r2SCAN predicts that X1-La$_{2}$SiO$_{5}$ (300 K) has a lattice contribution to the thermal conductivity of 2.0 W m⁻¹ K⁻¹, an isotopically pure lattice thermal conductivity of 2.0 W m⁻¹ K⁻¹, a κ$_{ph}$ with boundary scattering for 100 nm grains of 1.6 W m⁻¹ K⁻¹, a lattice thermal diffusivity of 0.94 mm²/s, a constant-volume volumetric heat capacity ρc_v of 2.11 MJ/(m³ K) and a heat-capacity-weighted anharmonic linewidth-to-frequency ratio in percent of 3.8.